Computed values

At the r2SCAN+rVV10 level, Ag2TeI8 (C2/m) shows a mean Bader charge (Ag) of 0.33 e, a mean Bader charge (Te) of 0.89 e and a mean Bader charge (I) of -0.20 e.
According to r2SCAN, CaLaF5 (calcium lanthanum fluoride) (C2/c) has a mean Bader charge (Ca) of 1.74 e, a mean Bader charge (La) of 2.35 e and a mean Bader charge (F) of -0.82 e.
At the r2SCAN level, the La-Pd-Al compound LaPd3Al5 (Cmcm) shows a mean Bader charge (La) of 1.64 e, a mean Bader charge (Pd) of -2.99 e and a mean Bader charge (Al) of 1.47 e.
According to r2SCAN, Ca3In2Ge4 (calcium indium germanide) (C2/m) has a mean Bader charge (Ca) of 1.38 e, a mean Bader charge (In) of 0.10 e and a mean Bader charge (Ge) of -1.09 e.